[HSE06] GeO2 (P-31m): unit cell volume = 81.81 Å³, number of formula units Z = 3
[r2SCAN] O7Sr2Ta2 (Cmc2_1, orthorhombic): unit cell volume = 619.6 Å³, number of formula units Z = 4